DFT results

We ran PET-OMat-S (machine-learned potential) on hexagonal LaHg2 (space group P6/mmm) and found that its unit-cell volume is 81.21 Å³ and its number of formula units Z is 1. When SrBe2N2 (space group I4/mcm) is calculated with r2SCAN+rVV10, the unit cell volume (20 atoms) is 234.8 Å³. We ran MACE-MPA-0 (machine-learned potential) on cubic Pb7SnSe8 (space group Fm-3m) and found that its conventional cell volume is 1914 Å³ and its number of formula units Z is 4. When hexagonal PaPd2In (space group P63/mmc) is calculated with r²SCAN, the unit cell volume (8 atoms) is 162.6 Å³. We ran r2SCAN+D4 on orthorhombic CuGa2O3(OH) (space group Pmn21) and found that its cell volume V (16 atoms) is 155.4 Å³. When tetragonal RuRhPt2Co2Al6 (space group I4mm) is calculated with GGA-PBEsol, the unit cell volume is 309.7 Å³, the number of formula units Z is 2 and the volume per atom is 12.90 Å³. When monoclinic LiCu2PS4 (space group Pc) is calculated with r²SCAN, the unit cell volume is 283.8 Å³ and the number of formula units Z is 2. When orthorhombic Hg4STe3 (space group Pmm2) is calculated with SevenNet-l3i5 (machine-learned potential), the unit cell volume is 273.9 Å³, the number of formula units Z is 1 and the volume per atom is 34.24 Å³. When cubic La3AlBr3 (space group Pm-3m) is calculated with r²SCAN, the volume of the conventional unit cell (Z = 1) is 235.9 Å³. We ran LDA on cubic BaMgBiTaO6 (space group F-43m) and found that its unit cell volume is 498.9 Å³, its number of atoms in the cell is 40 and its volume per atom is 12.47 Å³. We ran HSE on tetragonal CuAgB2S4 (space group I-4) and found that its volume of the unit cell (Z = 2) is 243.1 Å³. When Sc3InN4 (space group C2/c) is calculated with r²SCAN, the volume of the conventional unit cell is 376.8 Å³ and the number of formula units Z is 4. We ran r2SCAN+rVV10 on orthorhombic KCaBr3 (space group Cmcm) and found that its conventional cell volume is 627.6 Å³ and its number of atoms in the cell is 20. We ran BLYP on bcc Fe (space group Im-3m) and found that its unit cell volume is 23.70 Å³ and its number of atoms in the cell is 2. When CaC6 (space group P63/mmc) is calculated with r²SCAN, the cell volume V is 144.6 Å³ and the number of atoms in the cell is 14. When Mn2Pd3Cu (space group P4/mmm) is calculated with BEEF-vdW, the unit-cell volume is 89.44 Å³ and the number of formula units Z is 1. When orthorhombic V12ZnSn3 (space group Pmmm) is calculated with r²SCAN, the cell volume V is 246.6 Å³, the number of formula units Z is 1 and the volume per atom is 15.41 Å³. When Lu2CrFeO6 (space group P21/c) is calculated with PBE+U, the volume of the unit cell (Z = 2) is 220.6 Å³. When tetragonal Pb2ZrTiO6 (space group P4mm) is calculated with r²SCAN, the volume of the conventional unit cell (10 atoms) is 136.6 Å³ and the volume per atom is 13.66 Å³. We ran r2SCAN+rVV10 on CoSbTe (space group P21/c) and found that its volume of the conventional unit cell (12 atoms) is 247.8 Å³. When Ta4Nb3Cr (space group P4/mmm) is calculated with r²SCAN, the cell volume V is 138.1 Å³ and the number of atoms in the cell is 8. When monoclinic BiMoN3 (space group C2/c) is calculated with PET-MAD-S 1.6 (machine-learned potential), the volume of the conventional unit cell (Z = 8) is 657.1 Å³. When orthorhombic TaAs (space group Cmcm) is calculated with HSE, the unit cell volume (Z = 12) is 403.2 Å³ and the volume per atom is 16.80 Å³. We ran PET-OMAD-S (machine-learned potential) on Ir2PdZn3 (space group Cmmm) and found that its cell volume is 161.2 Å³ and its number of atoms in the cell is 12.